First-principles data

formula	space group	system	theory	εs	experiment
cubic ZrAg3NaS4	P-43m	-	DFT-r2SCAN	7	-
tetragonal zirconium orthosilicate (ZrSiO4)	I41/amd	(110) biaxial strain, ε = +3%	DFT-PBEsol	14	unstrained ZrSiO4 (zircon, I41/amd): static permittivity 12 (ceramic, approximate value)